Simulation summary

compound & symmetry & case & functional & remark & result & observed \\
\hline
VTiGe & No. 46 & - & PBEsol+DMFT & - & Sommerfeld coefficient γ 7.125 mJ/(mol K²) & - \\
Zn₃Ti₅ & No. 123 & - & r2SCAN & - & hull distance 3 meV per atom; cohesive energy 3.68 eV atom⁻¹; DOS at EF 0.74 per eV per atom; Sommerfeld parameter γ from the bare DOS at EF 13.84 mJ/(mol K²); calculated density 5.68 g/cm^3 & - \\
In₄Au₂Ni & No. 166 & - & PBEsol+DMFT & - & Sommerfeld coefficient γ 7.469 mJ/(mol K²) & - \\
NiCoTi₂ & No. 123 & - & r2SCAN & - & hull distance 39 meV per atom; cohesive energy 5.05 eV atom⁻¹; DOS at EF 0.87 per eV per atom; Sommerfeld parameter γ from the bare DOS at EF 8.24 mJ/(mol K²); calculated density 6.63 g/cm^3 & - \\
Rb2PbIBr6 & P-1 & - & r²SCAN+rVV10 & - & hull distance 105 meV per atom; cohesive energy 2.58 eV atom⁻¹; DOS at EF 0.24 per eV per atom; Sommerfeld parameter γ from the bare DOS at EF 5.6 mJ/(mol K²); calculated density 4.53 g/cm^3; energy of formation including the spin-orbit interaction -1.051 eV atom⁻¹ & - \\
Ti2Ir2PdCuAl2 & P-4m2 & - & r2SCAN & - & hull distance 27 meV per atom; cohesive energy 5.66 eV atom⁻¹; DOS at EF 0.64 per eV per atom; Sommerfeld parameter γ from the bare DOS at EF 12.00 mJ/(mol K²); calculated density 10.25 g/cm^3; energy of formation including the spin-orbit interaction -0.807 eV atom⁻¹ & - \\
RhTa₃ & No. 223 & - & PBEsol+DMFT & - & Sommerfeld coefficient γ 4.428 mJ/(mol K²) & - \\
Cu₉In₄ with Pt substituted for 7 of the 36 Cu atoms and Zn for 6 of the 16 In atoms & - & - & r2SCAN & it fails the test of stability & relative volume of formation -6.13 %; heat of formation (ΔH_form) -0.1705 eV/atom; energy above the convex hull of competing phases 0.0721 eV/atom & - \\
VZrGe & No. 139 & - & r2SCAN & - & Cv (T = 50 K) 12.3 J/(mol K); Cv (T = 100 K) 39.9 J/(mol K); Cv (T = 200 K) 62.7 J/(mol K); Cv (T = 298 K) 69.0 J/(mol K); Cv (T = 600 K) 73.2 J/(mol K); Cv (T = 1000 K) 74.4 J/(mol K) & - \\
Ga₄Co₈Fe₃Mn & No. 166 & - & r2SCAN & - & hull distance 0.0 meV per atom; cohesive energy 4.40 eV atom⁻¹; DOS at EF 0.42 per eV per atom; Sommerfeld parameter γ from the bare DOS at EF 15.8 mJ/(mol K²); calculated density 8.85 g/cm^3 & - \\
Pd₂Mg₃Sr₂ & No. 12 & - & r2SCAN & - & hull distance 11 meV per atom; cohesive energy 2.89 eV atom⁻¹; DOS at EF 0.52 per eV per atom; Sommerfeld parameter γ from the bare DOS at EF 8.61 mJ/(mol K²); calculated density 4.34 g/cm^3 & - \\
Sc4Mg3In & I4/mmm & - & r2SCAN & - & hull distance 4 meV per atom; cohesive energy 3.16 eV atom⁻¹; DOS at EF 0.69 per eV per atom; Sommerfeld parameter γ from the bare DOS at EF 12.96 mJ/(mol K²); calculated density 3.35 g/cm^3 & - \\
Cu2CoAl4 & P4/mmm & - & PBEsol+DMFT & - & Sommerfeld coefficient γ 8.946 mJ/(mol K²) & - \\
MoCrCa₂O₈ & No. 119 & - & PET-OMAD-S (machine-learned potential) & - & mean coefficient of linear thermal expansion at T = 300 K 8.543 ×10⁻⁶ K⁻¹; linear thermal expansivity normal to the c-axis at 300 K 0.664 ×10⁻⁶ K⁻¹; linear expansion coefficient α∥c at 300 K 24.30 ×10⁻⁶ K⁻¹; average Grüneisen parameter at 300 K 0.857; heat capacity at constant pressure (300 K) 227.4 J/(mol K); absolute entropy at 298.15 K 261.0 J/(mol K) & - \\
Ni₃Pt₂Co₂ & No. 12 & +2.4% strain along the [010] axis, no transverse cell relaxation & PBEsol+DMFT & - & Sommerfeld coefficient γ 119.84 mJ/(mol K²) & - \\
Y4PSe3 & I4/mmm & - & r2SCAN & - & hull distance 17 meV per atom; cohesive energy 5.46 eV atom⁻¹; DOS at EF 0.37 per eV per atom; Sommerfeld parameter γ from the bare DOS at EF 6.96 mJ/(mol K²); calculated density 5.47 g/cm^3 & - \\
WScN₃ & No. 161 & - & r2SCAN & - & vibrational entropy at 50 K 5.5 J/(mol K); vibrational entropy at 100 K 21.0 J/(mol K); vibrational entropy at 200 K 57.5 J/(mol K); vibrational entropy at 298 K 90.0 J/(mol K); vibrational entropy at 600 K 162.5 J/(mol K); vibrational entropy at 1000 K 222.5 J/(mol K) & - \\
KNiGa₂(PO₄)₃·2H₂O & No. 15 & - & r²SCAN+U & - & Cv (T = 50 K) 65 J/(mol K); Cv (T = 100 K) 162 J/(mol K); Cv (T = 200 K) 295 J/(mol K); Cv (T = 298 K) 380 J/(mol K); Cv (T = 600 K) 505 J/(mol K); Cv (T = 1000 K) 560 J/(mol K) & - \\
a-Si₀.₇₈B₀.₁₃Al₀.₀₉OxNy (N/(N+O) = 0.1) & - & - & r²SCAN+rVV10 & a learned potential made the glass & vibrational entropy at 300 K 1.62 k_B per atom; phonon zero-point energy 107 meV per atom & - \\
Cd₇PdSi₈As₄P₁₂ & No. 1 & - & r²SCAN, harmonic, at constant volume & - & harmonic heat capacity at 298 K by r2SCAN 691 J/(mol K) & - \\
In2STe2 & Imm2 & - & PBEsol & - & min. optical phonon freq. at Γ (imag. as negative) 46.07 cm-1; mean coefficient of linear thermal expansion at T = 300 K 10.91 ×10⁻⁶ K⁻¹; average Grüneisen parameter at 300 K 0.517; heat capacity at constant pressure (300 K) 120.20 J/(mol K); absolute entropy at 298.15 K 220.00 J/(mol K) & - \\
HfTi2Sn & Cmcm & - & r2SCAN & - & hull distance 0.0 meV per atom; cohesive energy 5.09 eV atom⁻¹; DOS at EF 0.36 per eV per atom; Sommerfeld parameter γ from the bare DOS at EF 3.40 mJ/(mol K²); calculated density 8.49 g/cm^3; energy of formation including the spin-orbit interaction -0.345 eV atom⁻¹ & - \\
Sn₄CuNi & No. 123 & +3.6% [110]/[001] shear strain & PBEsol+DMFT & - & Sommerfeld coefficient γ 4.884 mJ/(mol K²) & - \\
CoBaGe & No. 12 & - & r2SCAN & - & hull distance 124 meV per atom; cohesive energy 3.90 eV atom⁻¹; DOS at EF 0.35 per eV per atom; Sommerfeld parameter γ from the bare DOS at EF 2.52 mJ/(mol K²); calculated density 5.74 g/cm^3 & - \\
In₅Rh₂Y₄ & No. 10 & - & r2SCAN & - & hull distance 65 meV per atom; cohesive energy 4.28 eV atom⁻¹; DOS at EF 0.54 per eV per atom; Sommerfeld parameter γ from the bare DOS at EF 14.1 mJ/(mol K²); calculated density 7.12 g/cm^3 & - \\
HgSn2As2 & R-3m & - & r²SCAN+rVV10 & - & hull distance 93 meV per atom; cohesive energy 2.74 eV atom⁻¹; DOS at EF 0.29 per eV per atom; Sommerfeld parameter γ from the bare DOS at EF 3.40 mJ/(mol K²); calculated density 7.70 g/cm^3; energy of formation including the spin-orbit interaction 0.018 eV atom⁻¹ & - \\
HfNiCuIn & F-43m & - & r2SCAN & - & hull distance 13 meV per atom; cohesive energy 4.67 eV atom⁻¹; DOS at EF 0.38 per eV per atom; Sommerfeld parameter γ from the bare DOS at EF 3.56 mJ/(mol K²); calculated density 11.12 g/cm^3; energy of formation including the spin-orbit interaction -0.342 eV atom⁻¹ & - \\
Ru₆ZrYB₄ & No. 47 & - & r2SCAN & - & hull distance 31 meV per atom; cohesive energy 6.54 eV atom⁻¹; DOS at EF 0.73 per eV per atom; Sommerfeld parameter γ from the bare DOS at EF 20.6 mJ/(mol K²); calculated density 8.95 g/cm^3 & - \\
MgBa₂SeO₆ & No. 225 & - & PET-OMAD-S (machine-learned potential) & - & min. optical phonon freq. at Γ (imag. as negative) 130.9 cm-1; mean coefficient of linear thermal expansion at T = 300 K 13.01 ×10⁻⁶ K⁻¹; average Grüneisen parameter at 300 K 1.869; heat capacity at constant pressure (300 K) 205.3 J/(mol K); absolute entropy at 298.15 K 208.0 J/(mol K) & - \\
Au₁₂MnMg₃ & No. 123 & - & r2SCAN & - & hull distance 27 meV per atom; cohesive energy 3.43 eV atom⁻¹; DOS at EF 0.28 per eV per atom; Sommerfeld parameter γ from the bare DOS at EF 10.7 mJ/(mol K²); calculated density 15 g/cm^3; energy of formation including the spin-orbit interaction -0.351 eV atom⁻¹ & - \\
Li₅N & No. 15 & - & PET-MAD, harmonic, on a structure that the potential relaxed and DFT didn't & - & edge ratio ν_high/ν_low of the lowest-lying vibrational band gap predicted by an ML potential (1 for a gapless spectrum) 1.03; zero-point energy from a machine-learned potential 63.9 meV per atom; vibrational entropy at 298 K from a machine-learning potential 111.6 J/(mol K) & - \\
NiAs-type aluminium phosphide (AlP) & - & - & r2SCAN & - & Cv (T = 50 K) 4.8 J/(mol K); Cv (T = 100 K) 19.6 J/(mol K); Cv (T = 200 K) 37.4 J/(mol K); Cv (T = 298 K) 43.6 J/(mol K); Cv (T = 600 K) 48.2 J/(mol K); Cv (T = 1000 K) 49.2 J/(mol K) & AlP (F-43m): heat capacity 42.04 J/(mol K) (298.15 K) \\